Fe [I4/mmm]; DFT (PBE); unit cell volume (2 atoms) 21.89 Å³; volume per atom 10.95 Å³
La2HfZrN2O4 [C2]; DFT (r2SCAN); unit cell volume (20 atoms) 280.9 Å³
TaPbS$_{2}$ [P6$_{3}$/mmc]; DFT (PBEsol); unit cell volume 169.6 Å³; number of atoms in the cell 8
InAlN2 [P3m1]; DFT (PBEsol); unit cell volume (4 atoms) 51.61 Å³; volume per atom 12.90 Å³
Li$_{2}$AuSb [F$\bar{4}$3m]; PBE+D3(BJ); unit cell volume 270.8 Å³; number of formula units Z 4; volume per atom 16.92 Å³
Cu4TaO4 [P1]; DFT (r2SCAN); unit cell volume 927.4 Å³; number of atoms in the cell 72; volume per atom 12.88 Å³
SmPtP [P$\bar{6}$m2]; DFT (r2SCAN); unit cell volume 59.43 Å³; number of formula units Z 1
Sc4ZrS [C2/c]; PET-MAD-S 1.6 (machine-learned potential); unit cell volume (24 atoms) 557.7 Å³